Within r²SCAN, LaCoGe2 [Cmcm] is found to have a phonon contribution to the entropy (T = 50 K) of 14.4 J/(mol K), a phonon contribution to the entropy (T = 100 K) of 50.0 J/(mol K), a phonon contribution to the entropy (T = 200 K) of 106.0 J/(mol K), a phonon contribution to the entropy (T = 298 K) of 142.8 J/(mol K), a phonon contribution to the entropy (T = 600 K) of 210.8 J/(mol K) and a phonon contribution to the entropy (T = 1000 K) of 261.6 J/(mol K). Within r²SCAN, Hf2ZrN4 [Cmcm] is found to have a phonon contribution to the entropy (T = 50 K) of 9.8 J/(mol K), a phonon contribution to the entropy (T = 100 K) of 36.4 J/(mol K), a phonon contribution to the entropy (T = 200 K) of 91.0 J/(mol K), a phonon contribution to the entropy (T = 298 K) of 138.6 J/(mol K), a phonon contribution to the entropy (T = 600 K) of 242.9 J/(mol K) and a phonon contribution to the entropy (T = 1000 K) of 327.6 J/(mol K). monoclinic AgGeP3Si [Cm, No. 8] was studied in r²SCAN, where its phonon contribution to the entropy (T = 50 K) equals 18.0 J/(mol K), its phonon contribution to the entropy (T = 100 K) equals 51.6 J/(mol K), its phonon contribution to the entropy (T = 200 K) equals 113.4 J/(mol K), its phonon contribution to the entropy (T = 298 K) equals 161.4 J/(mol K), its phonon contribution to the entropy (T = 600 K) equals 258.0 J/(mol K) and its phonon contribution to the entropy (T = 1000 K) equals 332.4 J/(mol K). Within r²SCAN, stillwellite-type barium borophosphate (BaBPO5) is found to have a phonon contribution to the entropy (T = 50 K) of 12.0 J/(mol K), a phonon contribution to the entropy (T = 100 K) of 38.4 J/(mol K), a phonon contribution to the entropy (T = 200 K) of 88.8 J/(mol K), a phonon contribution to the entropy (T = 298 K) of 131.2 J/(mol K), a phonon contribution to the entropy (T = 600 K) of 234.4 J/(mol K) and a phonon contribution to the entropy (T = 1000 K) of 325.6 J/(mol K). trigonal O6RuScSr [P312, No. 149] was studied in r²SCAN, where its phonon contribution to the entropy (T = 50 K) equals 19.8 J/(mol K), its phonon contribution to the entropy (T = 100 K) equals 59.4 J/(mol K), its phonon contribution to the entropy (T = 200 K) equals 135.0 J/(mol K), its phonon contribution to the entropy (T = 298 K) equals 198.9 J/(mol K), its phonon contribution to the entropy (T = 600 K) equals 335.7 J/(mol K) and its phonon contribution to the entropy (T = 1000 K) equals 445.5 J/(mol K). Within r²SCAN, monoclinic AgMgO7P2 [C2, No. 5] is found to have a phonon contribution to the entropy (T = 50 K) of 14 J/(mol K), a phonon contribution to the entropy (T = 100 K) of 48 J/(mol K), a phonon contribution to the entropy (T = 200 K) of 123 J/(mol K), a phonon contribution to the entropy (T = 298 K) of 187 J/(mol K), a phonon contribution to the entropy (T = 600 K) of 336 J/(mol K) and a phonon contribution to the entropy (T = 1000 K) of 463 J/(mol K). Within r²SCAN, orthorhombic TaW3 [Immm, No. 71] is found to have a phonon contribution to the entropy (T = 50 K) of 8.4 J/(mol K), a phonon contribution to the entropy (T = 100 K) of 38.8 J/(mol K), a phonon contribution to the entropy (T = 200 K) of 93.2 J/(mol K), a phonon contribution to the entropy (T = 298 K) of 130.0 J/(mol K), a phonon contribution to the entropy (T = 600 K) of 198.0 J/(mol K) and a phonon contribution to the entropy (T = 1000 K) of 248.4 J/(mol K). Within r2SCAN+rVV10, rhombohedral Sb2Se3 [R-3m] is found to have a phonon contribution to the entropy (T = 50 K) of 40.5 J/(mol K), a phonon contribution to the entropy (T = 100 K) of 99.5 J/(mol K), a phonon contribution to the entropy (T = 200 K) of 176.5 J/(mol K), a phonon contribution to the entropy (T = 298 K) of 224.5 J/(mol K), a phonon contribution to the entropy (T = 600 K) of 310.5 J/(mol K) and a phonon contribution to the entropy (T = 1000 K) of 374.0 J/(mol K). As measured, Sb2Se3 (Pnma) has a standard entropy of 50.5 cal/(mol K) (298 K). Within r²SCAN, monoclinic CuO9S3 [Cc, No. 9] is found to have a phonon contribution to the entropy (T = 50 K) of 31 J/(mol K), a phonon contribution to the entropy (T = 100 K) of 91 J/(mol K), a phonon contribution to the entropy (T = 200 K) of 190 J/(mol K), a phonon contribution to the entropy (T = 298 K) of 268 J/(mol K), a phonon contribution to the entropy (T = 600 K) of 441 J/(mol K) and a phonon contribution to the entropy (T = 1000 K) of 590 J/(mol K). Within r2SCAN+U, BaMn3(PO4)3 [Imma] is found to have a phonon contribution to the entropy (T = 50 K) of 23 J/(mol K), a phonon contribution to the entropy (T = 100 K) of 86 J/(mol K), a phonon contribution to the entropy (T = 200 K) of 224 J/(mol K), a phonon contribution to the entropy (T = 298 K) of 340 J/(mol K), a phonon contribution to the entropy (T = 600 K) of 602 J/(mol K) and a phonon contribution to the entropy (T = 1000 K) of 825 J/(mol K). Within r²SCAN, spinel Cr2Se4Zn is found to have a phonon contribution to the entropy (T = 50 K) of 18.9 J/(mol K), a phonon contribution to the entropy (T = 100 K) of 68.6 J/(mol K), a phonon contribution to the entropy (T = 200 K) of 158.9 J/(mol K), a phonon contribution to the entropy (T = 298 K) of 221.9 J/(mol K), a phonon contribution to the entropy (T = 600 K) of 339.5 J/(mol K) and a phonon contribution to the entropy (T = 1000 K) of 427.7 J/(mol K). Within r2SCAN+U+rVV10, triclinic F12FeTa2 [P-1, No. 2] is found to have a phonon contribution to the entropy (T = 50 K) of 48 J/(mol K), a phonon contribution to the entropy (T = 100 K) of 132 J/(mol K), a phonon contribution to the entropy (T = 200 K) of 280 J/(mol K), a phonon contribution to the entropy (T = 298 K) of 394 J/(mol K), a phonon contribution to the entropy (T = 600 K) of 627 J/(mol K) and a phonon contribution to the entropy (T = 1000 K) of 810 J/(mol K). Within r²SCAN, Ca2InVO6 [P21/c] is found to have a phonon contribution to the entropy (T = 50 K) of 10 J/(mol K), a phonon contribution to the entropy (T = 100 K) of 45 J/(mol K), a phonon contribution to the entropy (T = 200 K) of 129 J/(mol K), a phonon contribution to the entropy (T = 298 K) of 201 J/(mol K), a phonon contribution to the entropy (T = 600 K) of 354 J/(mol K) and a phonon contribution to the entropy (T = 1000 K) of 476 J/(mol K). Within r²SCAN, tetragonal GeMg2S4 [I-42m, No. 121] is found to have a phonon contribution to the entropy (T = 50 K) of 19.6 J/(mol K), a phonon contribution to the entropy (T = 100 K) of 58.8 J/(mol K), a phonon contribution to the entropy (T = 200 K) of 133.7 J/(mol K), a phonon contribution to the entropy (T = 298 K) of 190.4 J/(mol K), a phonon contribution to the entropy (T = 600 K) of 304.5 J/(mol K) and a phonon contribution to the entropy (T = 1000 K) of 391.3 J/(mol K). Within r2SCAN+U, tetragonal Mg14MnNiO16 [P4/mmm, No. 123] is found to have a phonon contribution to the entropy (T = 50 K) of 6 J/(mol K), a phonon contribution to the entropy (T = 100 K) of 51 J/(mol K), a phonon contribution to the entropy (T = 200 K) of 250 J/(mol K), a phonon contribution to the entropy (T = 298 K) of 458 J/(mol K), a phonon contribution to the entropy (T = 600 K) of 934 J/(mol K) and a phonon contribution to the entropy (T = 1000 K) of 1325 J/(mol K). orthorhombic InNOZn [Pmc21, No. 26] was studied in r²SCAN, where its phonon contribution to the entropy (T = 50 K) equals 8.4 J/(mol K), its phonon contribution to the entropy (T = 100 K) equals 27.2 J/(mol K), its phonon contribution to the entropy (T = 200 K) equals 62.4 J/(mol K), its phonon contribution to the entropy (T = 298 K) equals 91.6 J/(mol K), its phonon contribution to the entropy (T = 600 K) equals 152.8 J/(mol K) and its phonon contribution to the entropy (T = 1000 K) equals 202.0 J/(mol K).